Simulation summary

crystalline HfZr on amorphous Al2O3 with 2 O/nm² between them / r2SCAN with HSE06 band edges (remark: a learned potential made the glass; doubtful) / E_F − E_v at the interface 4.562 eV
crystalline Ti3HfC4 on amorphous ZrO2 with 4.5 O/nm² between them / r2SCAN with HSE06 band edges (remark: a learned potential made the glass; doubtful) / E_F − E_v at the interface 4.438 eV
amorphous HfO2 with a crystalline NbTaN2 overlayer, with 2 interfacial O atoms per nm² / r2SCAN with HSE06 band edges (remark: a learned potential made the glass; doubtful) / E_F − E_v at the interface 3.615 eV
amorphous HfO2 with a W3Sc overlayer / r2SCAN with HSE06 band edges (remark: a learned potential made the glass; doubtful) / E_F − E_v at the interface 4.306 eV